Calculated properties

- Pt1 Sb1 Si1 [Pbca], at T = 600 K: r²SCAN Λ_median of heat-carrying phonons 55 nm, median phonon group velocity (heat-carrying modes) 2.4 km s⁻¹, thermal-conductivity-weighted median phonon lifetime 23 ps